Simulation summary

Compound, Symmetry, Theory, m_e* [m_0]
potassium lithium silver oxide (KLi2Ag3O6), "C2/m, no. 12", DFT (PBEsol), 0.78